First-principles data

Rb2PdN2O4Cl2 (Cmce), (001) facet, 11.6 Å thin film | HISS | calculated E_gap: 4.6 eV
a-(SiO2)0.667(Al2O3)0.193(B2O3)0.14 | r2SCAN+rVV10 (remark: a learned potential made the glass; this method failed its lab check; its conductivities tend to be low) | thermal conductivity at 600 K from Allen-Feldman theory: 0.974 W/(m K)
gold indium tin selenide AuInSnSe3 (Cmcm) | r2SCAN+SOC (remark: The undoped crystal's own electrons and holes change the coefficient by 10 μV/K or more up to 10¹⁹ per cm³ at 600 K and up to 10¹⁹ at 900 K, and the second set's often at heavier doping and lower temperature too. Those values hang on the gap, and on giving electrons and holes the same relaxation time. r2SCAN usually makes a gap too narrow. HSE06 gives these bands a gap of 0.63 eV) | intrinsic Scc(300 K): -20 μV K⁻¹ | intrinsic Scc(600 K): -68 μV K⁻¹ | intrinsic Scc(900 K): -68 μV K⁻¹
amorphous Sb15Se54S31 | r2SCAN+rVV10 (remark: a learned potential made the glass; this method failed its lab check; its conductivities tend to be low) | thermal conductivity at 100 K from Allen-Feldman theory: 0.129 W/(m K) | thermal conductivity at 150 K from Allen-Feldman theory: 0.135 W/(m K) | thermal conductivity at 200 K from Allen-Feldman theory: 0.137 W/(m K) | thermal conductivity at 250 K from Allen-Feldman theory: 0.138 W/(m K) | thermal conductivity at 400 K from Allen-Feldman theory: 0.140 W/(m K) | thermal conductivity at 500 K from Allen-Feldman theory: 0.140 W/(m K)
Li2IrIn (F-43m) | r²SCAN | electrical resistivity at 300 K: 8 uOhm cm
beta-WCl6 | r2SCAN+rVV10 | hole eff. mass (ab plane): 2.5 mₑ | c-axis hole mass mh,c: 3.0 mₑ
cubic BaO (100) on tetragonal GeO2 (100) | r2SCAN+rVV10 | work of separation W_sep: 0.486 J/m² | shortest interfacial contact distance: 2.88 angstrom | interface dipole potential: -2.07 eV
yttrium ruthenium sulfide Y6RuS4 (Cmcm) | r²SCAN | Y 4d PDOS at EF (states/eV/Y atom): 0.53 | Ru 4d PDOS at EF (states/eV/Ru atom): 0.54 | S 3p PDOS at EF (states/eV/S atom): 0.054
intermetallic BaCu2Al (R-3m) | r2SCAN+D3(BJ) | calculated E_gap: 0.0 eV
Ra2AmOsO6 (Fm-3m) | r²SCAN | real part of the dielectric constant at a wavelength of 633 nm: 3.2 | imaginary part of the relative permittivity at 633 nm: 1.8
sodium silver cobalt chloride Na3Ag3CoCl8 (R-3m) | r2SCAN+U | hole eff. mass (ab plane): 6.4 mₑ | c-axis hole mass mh,c: 2.2 mₑ
V(CN2)F (Cmcm) | r2SCAN+rVV10 | EFG Vzz (N): -1.97 ×10²¹ V/m² | EFG asymmetry parameter η at the N site: 0.69 | modulus of the nitrogen nuclear quadrupole coupling e²Qq/h: 0.975 MHz | highest N NQR frequency: 0.898 MHz | EFG Vzz (F): -4.90 ×10²¹ V/m² | EFG asymmetry parameter η at the F site: 0.38